At the r2SCAN+rVV10 level, Sr2BiScO6 in P2_1/c shows a unit cell volume of 273.6 Å³ and a number of formula units Z of 2. At the DFT-r2SCAN level, InAlS2 in I4/mcm shows a unit cell volume of 365.1 Å³ and a number of formula units Z of 4. According to DFT-PBEsol, MgYRh2Ge2 in P-3m1 has a unit cell volume of 102.3 Å³ and a number of formula units Z of 1. According to DFT-HSE06, BaPbLaFeO6 in P1 has a unit cell volume (Z = 1) of 137.8 Å³. According to DFT-r2SCAN, CsLiMgSn in Pmn2_1 has a unit cell volume (8 atoms) of 283.7 Å³. At the r2SCAN+D3(BJ)-ATM level, ordered MgHf1.5Zr0.5In3 in I4mm shows a unit cell volume of 516.4 Å³ and a number of atoms in the cell of 24. At the vdW-DF2 level, HfPdCuGa in F-43m shows a unit cell volume of 273.3 Å³ and a number of formula units Z of 4. According to PET-OMAD-S (machine-learned potential), InGaN2 in P-4m2 has a unit cell volume of 53.38 Å³, a number of formula units Z of 1 and a volume per atom of 13.35 Å³.